First-principles data

Ba2LaRuO6 (space group P-1) / r2SCAN+rVV10 (remark: not the ground state) / magnetic moment per formula unit: 3.0 μB
monoclinic BiVTa<sub>2</sub> (space group P2<sub>1</sub>/m) / r2SCAN+rVV10 / magnetic moment per formula unit: 0.06 μB
hexagonal Tc<sub>3</sub>MoSc<sub>2</sub> (space group P6<sub>3</sub>/mmc) / DFT-r2SCAN / magnetic moment per formula unit: 0.00 μB
orthorhombic SrLiAs (space group Pnma) / r2SCAN+rVV10 / magnetic moment per formula unit: 0.00 μB
BaSrO2 (space group R-3m) / r2SCAN+rVV10 / magnetic moment per formula unit: 0.00 μB
full-Heusler AlCo<sub>2</sub>Mn / HSE12s / magnetic moment per formula unit: 7.81 μB
monoclinic VZrSe<sub>4</sub> (space group Pc) / DFT (LDA) (remark: another spin order may be lower) / magnetic moment per formula unit: 1.05 μB
orthorhombic Al<sub>3</sub>Co<sub>5</sub>FeSi<sub>3</sub> (space group Imm2) / AM05+SOC (remark: another spin order may be lower) / magnetic moment per formula unit: 2.14 μB
tetragonal Mg<sub>5</sub>SiAs<sub>2</sub> (space group I-4m2) / r2SCAN+rVV10 / magnetic moment per formula unit: 0.00 μB
Na3ScF6 (space group P21/c) / DFT-PBE / magnetic moment per formula unit: 0.00 μB
orthorhombic Cu<sub>5</sub>Ca<sub>2</sub>N<sub>3</sub> (space group Cmmm) / DFT-r2SCAN / magnetic moment per formula unit: 0.00 μB
orthorhombic Ni<sub>2</sub>Pb<sub>3</sub>O<sub>5</sub> (space group Cmmm) / rev-vdW-DF2 (remark: another spin order may be lower) / magnetic moment per formula unit: 0.65 μB